Calculated properties

compound; symmetry; method; bulk modulus B_0 [GPa]
Ti2VTe4; Cm; r2SCAN; 51
In2Ga2S3Se; Cm; SevenNet-0+D3(BJ) (machine-learned potential); 32
YCu3Pt4O12; Im-3; r2SCAN; 225
ZrNiAl; P-62m; r2SCAN; 148
RuSn; Pm-3m; r2SCAN; 191
IrCu4Zn; Cmmm; r2SCAN; 183
rock-salt ScP; Fm-3m; PET-OMAD-S (machine-learned potential); 101
Ca2Sn3O8; R-3m; r2SCAN; 121
InGaTeSe; P-6m2; r²SCAN+rVV10; 27
BaMg2Au2; I4/mmm; PBEsol; 52
CaZr2Zn3; P4/mmm; r2SCAN; 78
DyFe4Be; P6/mmm; r2SCAN; 119